CsLi7(P2O7)2 [P-1] by r2SCAN -> elastic modulus c45 -0.9 GPa, elastic modulus c46 1.4 GPa, elastic modulus c56 -1.4 GPa